Calculated properties

At the HSE06+D3 level, Se₅Sn₃W (Pc) shows a conventional cell volume of 849.2 Å³ and a number of atoms in the cell of 36.
At the r2SCAN level, Be3Ta2N4 (P-6m2) shows a conventional cell volume of 77.04 Å³ and a number of formula units Z of 1.
According to r2SCAN+rVV10, CsKRbSb (F-43m) has a conventional cell volume (Z = 4) of 654.7 Å³ and a volume per atom of 40.92 Å³.
At the LDA level, SnGeSi6 (R3m) shows a conventional cell volume (hexagonal axes) of 509.9 Å³ and a number of formula units Z of 3.
At the PET-OMat-S+D3(BJ) (machine-learned potential) level, Al₃As₂Sb (P3m1) shows a conventional cell volume of 148.8 Å³ and a number of formula units Z of 1.
According to PET-OMat-S (machine-learned potential), BaBiSr (I4/mmm) has a conventional cell volume (12 atoms) of 512.1 Å³.
According to PBEsol, alpha-CW has a conventional cell volume of 20.64 Å³ and a number of formula units Z of 1.
According to r2SCAN+rVV10, C₁₂H₁₂F₆N₂O₄Si (P2₁/c) has a conventional cell volume of 680.1 Å³, a number of formula units Z of 2 and a volume per atom of 9.190 Å³.
At the r2SCAN level, Mn2BeB (Amm2) shows a conventional cell volume (Z = 2) of 73.60 Å³.
According to PBEsol, Al₂C₂HfV₃ (P3m1) has a conventional cell volume of 102.3 Å³, a number of formula units Z of 1 and a volume per atom of 12.79 Å³.
At the PBEsol level, Cu2HgTiSeTe3 (Cm) shows a conventional cell volume (16 atoms) of 426.4 Å³.
At the optB88-vdW level, antiperovskite OSnSr₃ (Pm-3m) shows a conventional cell volume of 136.1 Å³ and a number of formula units Z of 1.
According to r2SCAN, NbO₄Sb (C2/c) has a conventional cell volume (Z = 4) of 313.7 Å³.
According to PBE, Al₂TiW (I4/mmm) has a conventional cell volume of 125.0 Å³ and a number of atoms in the cell of 8.
According to PBE+U, Ba₃Co₂O₁₄Si₄ (C2) has a conventional cell volume of 633.9 Å³ and a number of formula units Z of 2.
According to r2SCAN, Cu₄Ga₂ScTi (P4/mmm) has a conventional cell volume (8 atoms) of 110.4 Å³.